When the Ta impurity in Cu at T = 900 K is calculated with DFT (r2SCAN), the free energy of segregation to grain boundaries is -0.539 eV, the segregation energy at the deepest site is -0.716 eV and the volume added per dissolved atom is 7.86 Å³.